Calculated properties

triclinic Nb3MoMn8 [P1, triclinic] | r2SCAN (remark: metallic, and in good metals electrons carry most of the heat) | B/G ratio: 1.22 | P-wave velocity V_P: 5.59 km s⁻¹ | S-wave velocity V_S: 3.50 km s⁻¹ | average sound velocity: 3.85 km s⁻¹ | Debye temp.: 472 K | minimum lattice thermal conductivity κ_min: 1.2 W/mK
orthorhombic SmRhO3 [Pnma, orthorhombic] | r2SCAN | B/G ratio: 2.75 | P-wave velocity V_P: 6.01 km s⁻¹ | S-wave velocity V_S: 2.97 km s⁻¹ | average sound velocity: 3.33 km s⁻¹ | Debye temp.: 435 K | minimum lattice thermal conductivity κ_min: 1.3 W/mK
Fe3CrV4O16 [C2] | r²SCAN+U | B/G ratio: 2.71 | P-wave velocity V_P: 7.59 km s⁻¹ | S-wave velocity V_S: 3.78 km s⁻¹ | average sound velocity: 4.24 km s⁻¹ | Debye temp.: 551 K | minimum lattice thermal conductivity κ_min: 1.6 W/mK
monoclinic Sc6SiAs2Se3 [C2/m, monoclinic] | r2SCAN (remark: metallic, and in good metals electrons carry most of the heat) | B/G ratio: 1.48 | P-wave velocity V_P: 5.96 km s⁻¹ | S-wave velocity V_S: 3.55 km s⁻¹ | average sound velocity: 3.93 km s⁻¹ | Debye temp.: 427 K | minimum lattice thermal conductivity κ_min: 0.97 W/mK
monoclinic Sc2Mg3Al3 [Pm, monoclinic] | r2SCAN (remark: metallic, and in good metals electrons carry most of the heat) | B/G ratio: 1.99 | P-wave velocity V_P: 6.50 km s⁻¹ | S-wave velocity V_S: 3.56 km s⁻¹ | average sound velocity: 3.97 km s⁻¹ | Debye temp.: 439 K | minimum lattice thermal conductivity κ_min: 1.0 W/mK
orthorhombic LaY2Pd2AgIn3 [Amm2, orthorhombic] | r2SCAN (remark: metallic, and in good metals electrons carry most of the heat) | B/G ratio: 2.53 | P-wave velocity V_P: 4.02 km s⁻¹ | S-wave velocity V_S: 2.05 km s⁻¹ | average sound velocity: 2.29 km s⁻¹ | Debye temp.: 240 K | minimum lattice thermal conductivity κ_min: 0.56 W/mK
monoclinic Ga2Se2S [Cc, monoclinic] | r2SCAN | B/G ratio: 1.42 | P-wave velocity V_P: 3.82 km s⁻¹ | S-wave velocity V_S: 2.30 km s⁻¹ | average sound velocity: 2.54 km s⁻¹ | Debye temp.: 261 K | minimum lattice thermal conductivity κ_min: 0.56 W/mK
pyrite-type RuSe2 | r2SCAN | B/G ratio: 1.44 | P-wave velocity V_P: 5.96 km s⁻¹ | S-wave velocity V_S: 3.58 km s⁻¹ | average sound velocity: 3.96 km s⁻¹ | Debye temp.: 452 K | minimum lattice thermal conductivity κ_min: 1.1 W/mK